Zr₃Si₃N₈ (R3̄m) by PBEsol -> cell volume V (hexagonal axes) 454.5 Å³, number of atoms in the cell 42, volume per atom 10.82 Å³
A15 trivanadium silicide by HSE06 -> cell volume V 101.5 Å³, number of formula units Z 2
Rb₂CoMnS₄ (C2) by r2SCAN -> cell volume V 425.6 Å³, number of formula units Z 2
rock-salt rubidium fluoride by PBEsol -> cell volume V 176.4 Å³, number of atoms in the cell 8
PtCuGa₆ (P6̄m2) by PBEsol -> cell volume V (8 atoms) 133.4 Å³
NbSiC₂ (P3m1) by PET-OMAD-S (machine-learned potential) -> cell volume V (Z = 3) 146.3 Å³
B2 TiPt (Pm3̄m) by LDA -> cell volume V 30.24 Å³, number of formula units Z 1
K₂AgSb (Cmcm) by r2SCAN+SOC -> cell volume V 547.5 Å³, number of atoms in the cell 16
K₂LaYO₄ (P2/m) by PBEsol -> cell volume V (Z = 1) 135.6 Å³
Cs₂ThBr₆ (P3̄m1) by r2SCAN+rVV10 -> cell volume V (Z = 1) 338.5 Å³
Ca₃Pd₃Cu₂ (Cmcm) by r2SCAN -> cell volume V 647.4 Å³, number of formula units Z 4
AuAsSe (Pca2₁) by HSE06+D3 -> cell volume V 278.9 Å³, number of formula units Z 4, volume per atom 23.24 Å³
SrLaGe₄ (I4̄m2) by PBEsol -> cell volume V (Z = 2) 287.6 Å³
Mo₂SSe₂Te (P3m1) by PBE+D3(BJ) -> cell volume V 120.5 Å³, number of atoms in the cell 6
Cu₂MnSnTeSe₃ (Cm) by PBEsol -> cell volume V (16 atoms) 385.3 Å³, volume per atom 24.08 Å³
Na2CaSiO4 (P213) by r2SCAN -> cell volume V (Z = 4) 412.8 Å³
Rb₂PdH₆ (Fm3̄m) by PBEsol0 -> cell volume V (Z = 4) 602.2 Å³, volume per atom 16.73 Å³
YAu (Cmcm) by MS-PBEl -> cell volume V 190.6 Å³, number of formula units Z 4
Ti2CrRh (P4/mmm) by r2SCAN -> cell volume V 57.44 Å³, number of atoms in the cell 4
CoTiVO₄ (Cm) by MACE-MPA-0 (machine-learned potential) -> cell volume V (14 atoms) 151.4 Å³
PtGe4 (P3121) by BEEF-vdW -> cell volume V 286.1 Å³, number of atoms in the cell 15, volume per atom 19.07 Å³
ZrNCl (R-3m) by r2SCAN+rVV10 -> cell volume V (hexagonal axes) 311.4 Å³, number of formula units Z 6
L12 FePt3 (Pm-3m) by r2SCAN+D3 -> cell volume V 57.84 Å³, number of formula units Z 1
RbLiZn3O4 (Cm) by r2SCAN -> cell volume V (Z = 2) 227.0 Å³
wurtzite-derived Mg₂PN₃ by PBEsol+D3(BJ) -> cell volume V 258.7 Å³, number of formula units Z 4
InGa₂AlSb₂As₂ (Cm) by PBEsol -> cell volume V 431.1 Å³, number of formula units Z 2
Ca3ZnSe4 (Pm-3m) by r2SCAN -> cell volume V (8 atoms) 197.3 Å³, volume per atom 24.66 Å³
cinnabar-type cadmium(II) telluride by PBE+D4 -> cell volume V 182.3 Å³, number of atoms in the cell 6
CrSbS2 (C2/m) by SevenNet-l3i5 (machine-learned potential) -> cell volume V 164.0 Å³, number of formula units Z 2, volume per atom 20.50 Å³
K2Li2ThO4 (C2/m) by r2SCAN -> cell volume V 287.0 Å³, number of formula units Z 2, volume per atom 15.94 Å³
magnesium difluoride (Pnma) by r2SCAN+rVV10 -> cell volume V 401.4 Å³, number of formula units Z 12, volume per atom 11.15 Å³
Mo₂PtAg (Pmm2) by EAM (force field) -> cell volume V (4 atoms) 66.71 Å³, volume per atom 16.68 Å³